Simulation summary

When Ca8AuSn2 (C2/m) is calculated with r2SCAN, the closest Ca–Au contact distance is 3.07 Å and the closest Ca–Sn contact distance is 3.19 Å.